Simulation summary

We ran r2SCAN on ordered Ga₀.₂₅Al₀.₇₅N (Cm) and found that its constant-volume specific heat capacity at 298 K is 0.601 kJ/(kg K).
We ran r2SCAN on Rb2Cu(H2P2O7)2·2H2O (P-1) and found that its constant-volume specific heat capacity at 298 K is 0.697 kJ/(kg K).
When alpha-cristobalite GeO₂ (P4₁2₁2) is calculated with r2SCAN, the constant-volume specific heat capacity at 298 K is 0.498 kJ/(kg K).
When B4 Cu1 O10 Tm2 (P2₁/c) is calculated with r2SCAN, the constant-volume specific heat capacity at 298 K is 0.411 kJ/(kg K).
When Ag1 O6 Sc1 Si2 (C2/c) is calculated with r2SCAN, the constant-volume specific heat capacity at 298 K is 0.557 kJ/(kg K).
We ran r2SCAN+U+rVV10 on Cl3 Mo1 Se1 (C2/c) and found that its constant-volume specific heat capacity at 298 K is 0.409 kJ/(kg K).
We ran r2SCAN on HfAuAl (F-43m) and found that its constant-volume specific heat capacity at 298 K is 0.174 kJ/(kg K).
We ran r2SCAN+rVV10 on C₈H₂₀Br₂CoO₆ (P1̄) and found that its constant-volume specific heat capacity at 298 K is 0.809 kJ/(kg K).